Within r²SCAN with HSE06 band edges, Sr_i in monoclinic Sr2TiO(PO4)2 (Cc) (in the growth that favours it most) (remark: further charges may be stable) is found to have a formation energy with Fermi level at valence band top (charge +2) of -1.79 eV and a formation energy with Fermi level at valence band top (charge +1) of 1.37 eV.
Within r²SCAN+rVV10 with HSE06 band edges, Ge_Sb in triclinic barium hexafluoroantimonate (P-1) (in the growth that favours it most) (remark: further charges may be stable) is found to have a formation energy with Fermi level at valence band top (charge -1) of 4.60 eV.
Sc_Cd in spinel CdSc2Se4 (in the growth that favours it most) was studied in r²SCAN+rVV10 with HSE06 band edges, where its formation energy with Fermi level at valence band top (charge +1) equals -0.56 eV and its formation energy with Fermi level at valence band top (charge 0) equals 0.78 eV.
In_Cd in orthorhombic ordered Cd0.5Zn0.5Se (Pmn2_1) (in the growth that favours it most) was studied in r²SCAN+rVV10 with HSE06 band edges, where its formation energy with Fermi level at valence band top (charge +1) equals -1.12 eV, its formation energy with Fermi level at valence band top (charge 0) equals 0.71 eV and its formation energy with Fermi level at valence band top (charge -1) equals 3.16 eV.
Within r²SCAN with HSE06 band edges, Te_i in rhombohedral Ba4Nb2TeO12 (R3m) (in the growth that favours it most) (remark: further charges may be stable) is found to have a formation energy with Fermi level at valence band top (charge +6) of -8.85 eV and a formation energy with Fermi level at valence band top (charge +5) of -6.35 eV.
Sn_As in hexagonal CaAs (P-62m) (site 4h at 1/3 2/3 0.22, in the growth that favours it most) was studied in r²SCAN+rVV10 with HSE06 band edges (remark: further charges may be stable), where its formation energy with Fermi level at valence band top (charge +2) equals 2.03 eV, its formation energy with Fermi level at valence band top (charge +1) equals 1.56 eV, its formation energy with Fermi level at valence band top (charge 0) equals 1.67 eV and its formation energy with Fermi level at valence band top (charge -1) equals 2.12 eV.
Within r²SCAN with HSE06 band edges, a vanadium interstitial in orthorhombic scandium orthovanadate (Cmcm) (in the growth that favours it most) is found to have a formation energy with Fermi level at valence band top (charge +4) of -8.80 eV, a formation energy with Fermi level at valence band top (charge +3) of -6.74 eV, a formation energy with Fermi level at valence band top (charge +2) of -4.43 eV, a formation energy with Fermi level at valence band top (charge +1) of -0.98 eV and a formation energy with Fermi level at valence band top (charge -1) of 7.25 eV.
Within r²SCAN with HSE06 band edges, N_O in orthorhombic lanthanum orthotantalate (site 4a at 0 0.47 0.39, in the growth that favours it most) (remark: The perfect crystal gains by a distortion that a defect or a carrier set off in another calculation, so it is probably unstable at 0 K, and these numbers are for the undistorted form) is found to have a formation energy with Fermi level at valence band top (charge +3) of -3.72 eV, a formation energy with Fermi level at valence band top (charge +2) of -2.49 eV, a formation energy with Fermi level at valence band top (charge 0) of 2.29 eV and a formation energy with Fermi level at valence band top (charge -1) of 4.07 eV.